Calculated properties

Within r2SCAN meta-GGA, Ca₃La₂Si₄ (#62) is found to have a volume of the unit cell (36 atoms) of 943.6 Å³.
Within r2SCAN meta-GGA, Mg₂V₂O₇ (#12) is found to have a volume of the unit cell of 264.9 Å³ and a number of atoms in the cell of 22.
Within DFT (PBEsol), cotunnite-type ZrO₂ (#62) is found to have a volume of the unit cell (Z = 4) of 119.3 Å³.
Within r2SCAN+SOC, Ti2MoSi2 (C2/m) is found to have a volume of the unit cell (10 atoms) of 147.2 Å³.
SnGe (#166) was studied in DFT (PBEsol), where its volume of the unit cell (hexagonal axes) equals 345.3 Å³ and its number of formula units Z equals 6.
Na₂SeO (#187) was studied in SevenNet-0 (machine-learned potential), where its volume of the unit cell (8 atoms) equals 149.1 Å³.
Within revPBE, rutile HfO₂ (#136) is found to have a volume of the unit cell of 77.91 Å³ and a number of atoms in the cell of 6.
Within SevenNet-0 (machine-learned potential), Rb₂PdF₃Br (#38) is found to have a volume of the unit cell (Z = 2) of 342.9 Å³.
Within r2SCAN meta-GGA, DyCoB₄ (#55) is found to have a volume of the unit cell of 227.5 Å³, a number of atoms in the cell of 24 and a volume per atom of 9.480 Å³.
Within DFT (PBEsol), CdS (#194) is found to have a volume of the unit cell of 80.34 Å³, a number of formula units Z of 2 and a volume per atom of 20.08 Å³.
AcCdAsO (#129) was studied in DFT (PBEsol), where its volume of the unit cell (8 atoms) equals 170.5 Å³.
Within PET-MAD-S 1.6 (machine-learned potential), Ba₄GeS₅ (#79) is found to have a volume of the unit cell (20 atoms) of 623.8 Å³.
Hg₂CdZnSe₄ (#82) was studied in r2SCAN+rVV10, where its volume of the unit cell equals 432.2 Å³ and its number of formula units Z equals 2.
Within vdW-DF3-opt2, antifluorite K₂Te is found to have a volume of the unit cell of 530.5 Å³, a number of atoms in the cell of 12 and a volume per atom of 44.21 Å³.
Within DFT (PBEsol), CsCaAs (#129) is found to have a volume of the unit cell (6 atoms) of 214.0 Å³.
Bi₂O₃ (#198) was studied in r2SCAN+rVV10, where its volume of the unit cell equals 363.0 Å³ and its number of atoms in the cell equals 20.